DFT results

Calculations on monoclinic CsCdNpI₆ [C2] with r2SCAN+U yield a hull distance of 31 meV/atom and a ρ of 4.38 g/cm^3.
With DFT-HSE06, we obtain for a H interstitial (Hᵢ) in α-divanadium pentoxide [Pmmn] a trap level E_t − E_v (1+/0) of 2.66 eV and a trap depth E_c − E_t (1+/0) of 0.60 eV.
With DFT-r2SCAN, we obtain for tetragonal CsAcTa₂O₇ [P4/mmm] an electron DOS mass m_de of 1.4 m₀, a conduction-band effective DOS at 300 K of 4.2e+19 per cm³, an energy offset of the second conduction band from the first of 0.03 eV, a hole mass of 2.7 m₀, a hole DOS mass m_dh of 5.0 m₀ and an effective valence band density of states (300 K) of 2.8e+20 per cm³.
Calculations on rhombohedral CaAl₂Te₂S₂ [R-3m] with DFT-HSE06 yield a calculated smallest direct band-gap energy E_g,dir of 3.31 eV and a calculated band gap including spin-orbit coupling of 2.94 eV.